First-principles data

With r²SCAN, we obtain for Na$_{2}$AlO$_{4}$H$_{4}$Cl [P4/nmm] an EFG V$_{zz}$ (Na) of 1.54 ×10²¹ V/m², a quadrupole asymmetry parameter for sodium of 0.04, a magnitude of C$_{Q}$(Na) of 3.88 MHz, a maximum sodium nuclear quadrupole resonance (NQR) frequency of 1.94 MHz, an EFG V$_{zz}$ (Al) of 0.31 ×10²¹ V/m² and a quadrupole asymmetry parameter for aluminum of 0.00.
With r2SCAN with HSE06 band edges, we obtain for the point defect Se$_{\mathrm{S}}$ in IrPS [P2$_{1}$3] (in the growth regime where the defect forms most readily) an E$_{form}$ at the VBM (q = 0) of 0.23 eV.